Simulation summary

At the HSE level, SrCa8Bi6 (R-3) shows a calculated min. direct gap of 1.21 eV, a calculated band gap with SOC of 0.91 eV and a calculated SOC-corrected minimum direct gap of 0.91 eV. According to r²SCAN, BaSiH6 (R-3m) has a mn* parallel to the (001) plane of 0.29 m_0 and an electron effective mass along the c axis of 0.78 m_0. At the MACE-MPA-0 (machine-learned potential) level, BeCu2SnTe4 (I-4) ([100] axis strained uniaxially by -2.4%) shows a lowest q = 0 optical phonon frequency ν_opt (minus sign if imaginary) of 58.93 1/cm. According to r²SCAN+rVV10, Nb3SeI3Cl4 (P3m1) has a mn* parallel to the (001) plane of 3.5 m_0 and an electron effective mass along the c axis of 1.6 m_0.